First-principles data

Task: estimate the r²SCAN result for the (110) facet of CsCl-type CdLu [No. 221] (15.3 Å thick film).
Answer: density of states within about 0.2 eV of the Fermi level 0.862 states/eV per atom

Q: What does r²SCAN give for tetragonal CrTi4 [No. 87] ((001) in-plane biaxial strain of -1.5%)?
A: The density of states within about 0.2 eV of the Fermi level is 1.323 states/eV per atom, the energy relative to the unstrained cell is 4.852 meV/atom and the mean in-plane stress, positive in tension is -3.193 GPa.